First-principles data

## CuAg2Al (space group I4/mmm)
LDA results
remark: doubtful
mean Fermi velocity: 12.20 10⁵ m/s

## RbCdIrBrCl5 (space group P1)
TM results
energy of mixing from RbCdIrCl6 and RbCdIrBr6 in the P312 structure: -1.570 meV/atom

## Mn2Pd3In (space group Cmmm)
r2SCAN results
unscreened plasma energy of free electrons: 3.79 eV
least unscreened plasma energy over polarisations: 2.52 eV
lowest plasmon: 10.14 eV
sunlight absorbed by an opaque piece: 41 %
daylight through a 10 nm film: 19 %
width of hyperbolic range: 0.00 eV

## Ag9InGa2 (space group P4/mmm)
r2SCAN results
electrons per atom (filled shells, Ag 4d): 9.8
band centre from the Fermi level (filled shells, Ag 4d): -5.12 eV
electrons per atom (filled shells, In 5s): 1.4
band centre from the Fermi level (filled shells, In 5s): -6.02 eV
electrons per atom (filled shells, In 5p): 2.5
band centre from the Fermi level (filled shells, In 5p): -3.42 eV

## Y2Ni4InGe3 (space group P-4m2)
r2SCAN results
plasma frequency: 4.50 eV
rms Fermi velocity: 4.80 ×10⁵ m/s
resistivity times mean free path: 12.2 ×10⁻¹⁶ Ω m²
lowest plasma frequency: 3.81 eV
highest plasma frequency: 4.81 eV
resistivity times mean free path along best axis: 10.5 ×10⁻¹⁶ Ω m²

## FeCoGaGe (space group P4/nmm), 1 + 1 superlattice
MACE-MPA-0 (machine-learned potential) results
energy of formation: -0.1 eV/atom

## BaHf(BO3)2 (space group R-3)
r2SCAN results
energy above hull: 0.0 meV/atom
cohesive energy: 6.99 eV/atom
density: 5.53 g/cm³
formation energy with spin-orbit coupling: -3.205 eV/atom

## gamma-TiAl (space group P4/mmm)
BLYP results
elastic constant C33: 158 GPa
elastic constant C44: 92.7 GPa
elastic constant C66: 38.9 GPa

## Cs2FeCr(CN)6 (space group Fm-3m)
r2SCAN results
nearest neighbours (C–N): 1.17 Å
nearest neighbours (Fe–C): 1.89 Å
nearest neighbours (Cr–N): 2.01 Å
nearest neighbours (Cs–N): 3.62 Å

## LaIrPdSb2 (space group P4/nmm)
WC results
calculated band gap: 0.0 eV

## ZnInAlTe4 (space group I-4)
SCAN results
remark: doubtful
mean electron mass: 0.16 m_e

## Sr2SeBr2 (space group R-3m), isolated sheet, 1L
vdW-DF-C09 results
surface electron affinity: 3.1 eV

## Sc8P3Se4S (space group R-3m)
r2SCAN results
electrons per atom (filled shells, Sc 3d): 1.9
band centre from the Fermi level (filled shells, Sc 3d): -3.34 eV
electrons per atom (filled shells, P 3p): 4.1
band centre from the Fermi level (filled shells, P 3p): -3.69 eV
electrons per atom (filled shells, Se 4p): 4.8
band centre from the Fermi level (filled shells, Se 4p): -4.70 eV

## ZrTi2Ni9 (space group R3m)
r2SCAN results
states at the Fermi level: 0.29 per eV per atom

## RbYbZrF7 (space group Cmcm)
HSE06 results
calculated least direct gap: 1.73 eV

## YBiS (space group P4/nmm)
r2SCAN+rVV10 results
mean Bader charge (Y): 1.92 e
mean Bader charge (Bi): -0.59 e
mean Bader charge (S): -1.33 e

## NpSnBr6 (space group P-31c)
r2SCAN+U results
sizes of spin moments (with spin-orbit coupling, Np): 2.86 μB
net spin moment (with spin-orbit coupling): 2.88 μB per formula unit

## Gd2Ti2O7 (space group C2/m)
r2SCAN and HSE06 results
static permittivity: 14

## film of orthorhombic Sb2Se3 (100) on cubic MgAl2O4 (110)
r2SCAN+rVV10 with HSE06 band edges results
valence offset (film less substrate): 2.24 eV
conduction offset (film less substrate): -3.69 eV

## ZnGa2HfN4 (space group I-42m)
GW (G0W0 from HSE06) results
calculated band gap: 3.6 eV

## ilmenite-type ZnSiO3, electrons in the conduction band
HSE06 with spin–orbit coupling results
Seebeck coefficient at 600 K (doping 1e+18 per cm³): -454 μV/K
Seebeck coefficient at 600 K (doping 1e+19 per cm³): -260 μV/K
Seebeck coefficient at 600 K (doping 1e+20 per cm³): -97 μV/K

## Zr2N2S (space group P6_3/mmc)
strained cells' stresses (r2SCAN+rVV10) results
longitudinal modulus, as AMSET was given it: 281 GPa

## TiAl2 (space group Cmcm)
PBEsol results
phonon-limited resistivity at 300 K: 34 μΩ cm

## Zn6Mn2As2Te5 (space group I-4m2)
r2SCAN+rVV10 results
energy of formation: -0.5 eV/atom

## ZnBeS2 (space group I-42d), mobile holes (h⁺)
HSE06 with spin–orbit coupling results
highest power factor over relaxation time (300 K): 16 ×10¹⁰ W/(m K² s)
highest power factor over relaxation time (600 K): 49 ×10¹⁰ W/(m K² s)
highest power factor over relaxation time (900 K): 86 ×10¹⁰ W/(m K² s)

## Pd3Ag3Au2 (space group Immm)
r2SCAN results
states at the Fermi level per eV per atom of its element (Pd 4d): 0.31
states at the Fermi level per eV per atom of its element (Ag 4d): 0.049
states at the Fermi level per eV per atom of its element (Au 5d): 0.073

## Au4CuIn (space group C2/m), on the lattice of Au4AgIn
r2SCAN results
mean distance to the nearest neighbour: 2.892 Å
mean distance from the Cu site to its 12 nearest neighbours: 2.936 Å

## ordered AlAs0.375Sb0.625 (space group R3m), R3m atomic arrangement with 25% mixed pairs
MACE-MPA-0 (machine-learned potential) results
volume: 27 Å³/atom

## RbThReN4 (space group P21/m)
r2SCAN shifted to the HSE06 gap results
onset of direct absorption at 1 per μm: 3.59 eV
calculated onset above band gap: 0.18 eV
onset of direct absorption at 10 per μm: 3.74 eV
direct absorption at 589 nm: 0.00 per μm
efficiency of an ideal solar cell 0.5 μm thick by direct absorption: 0.9 %

## Ca3Te2 (space group R-3m)
r2SCAN+rVV10 results
interband ε2 (0.5 eV): 11
interband ε2 (0.75 eV): 4.4
interband ε2 (1 eV): 2.5
interband ε2 (1.25 eV): 2.0
interband ε2 (1.5 eV): 1.8
interband ε2 (2 eV): 3.9

## GaVO4 (space group I-4)
r2SCAN results
static permittivity: 5

## Mg4RhAgAu2 (space group R-3m)
r2SCAN results
shear modulus: 34.3 GPa
Young's modulus: 91.8 GPa
Poisson ratio: 0.34
density: 8.70 g/cm³
hydrostatic bulk modulus: 95.1 GPa
universal anisotropy index: 3.3